Simulation summary

Calculations on ScNiBi₂ (space group P4/nmm, No. 129) with PBEsol+DMFT yield a Sommerfeld constant of 5.648 mJ/(mol K²).